DFT results

Crystal & Symmetry & System & Theory & Remark & Result & experiment \\
\hline
tetragonal V3B2(100)/tungsten(110) [Im-3m] interface, coincidence cell 3 & - & - & r2SCAN+rVV10 & - & work of separation 6.01 J/m²; shortest distance across 2.25 Å; contact potential -0.692 eV & - \\
ZrBi & P4/nmm & neutral C interstitial, 32-atom cell & EV93 & - & density of states within about 0.4 eV of the Fermi level 0.608 states/eV per atom & - \\
LaPdIn2 & Cmcm & (021) surface & LDA & - & surface energy 1.07 J/m² & - \\
SrEuAl3O7 & Cmm2 & - & r2SCAN shifted to the HSE06 gap & - & refractive index at 589 nm (along a) 1.78; refractive index at 589 nm (along b) 1.72; refractive index at 589 nm (along c) 1.73 & - \\
Na2HgSnSeS3 & P1 & - & HSE & doubtful: it includes the strain energy of another functional's geometry & energy of mixing from Na2HgSnSe4 and Na2HgSnS4 in the I-4 structure 1.426 meV/atom & - \\
Ti3Ag2La2O10 & I4/mmm & holes & r2SCAN+SOC & - & Seebeck coefficient at 300 K (doping 1e+18 per cm³) 818 μV/K; Seebeck coefficient at 300 K (doping 1e+19 per cm³) 619 μV/K; Seebeck coefficient at 300 K (doping 1e+20 per cm³) 421 μV/K; Seebeck coefficient at 300 K (doping 1e+21 per cm³) 224 μV/K & - \\
C4HN7O3 & P2_1/c & - & r2SCAN+rVV10 shifted to the HSE06 gap & - & refractive index at long wavelengths 1.89; electronic permittivity 3.56; refractive index at 589 nm 1.97; birefringence at long wavelengths 0.489; birefringence at 589 nm 0.560; Abbe number 13 & - \\
L21 SnCrRu2 & - & (110) slab, outermost layer SnCrRu2, subsurface SnCrRu2 & r²SCAN & - & work function 4.43 eV & - \\
TiSn2S3Se3 & R3 & - & r2SCAN+rVV10 & - & computed smallest direct gap 0.747 eV & - \\
Nb13CuO33 & C2/m & (001) slab, outermost layer a half-occupied layer of NbO, subsurface O, from the bulk band edges & HSE & - & surface ionization energy 7.45 eV & - \\
Al2CaO4 & P2_1/m & - & r²SCAN & - & energy of formation -3.38 eV per atom & Al2CaO4 (amorphous): formation enthalpy = -550 kcal/mol, or -3.41 eV/atom \\
Sn3S2Se4 & P3m1 & +0.5% uniaxial strain along [0001] & r2SCAN+D3(BJ) & - & volume 25.3 Å³ per atom & - \\
AlCdCuS3 & Cm & (001) plane strained biaxially by +2%, remaining dimensions unchanged & DSH & - & computed smallest direct gap 2.560 eV & - \\
NASICON-type AgZr2P3O12 & - & - & r²SCAN & - & energy of formation -2.75 eV per atom & - \\
Pt3S4O2 & R3 & - & TASK & - & mean electron mass 0.59 electron masses & - \\
MoAlSc2O6 & R3 & evaluated at temperature T = 300 K & r2SCAN+U & - & cubic forces at classical thermal displacements percent of harmonic 14; four phonon percent of heat carrying phonons scattering 2; tunnelling percent of conductivity 2 & - \\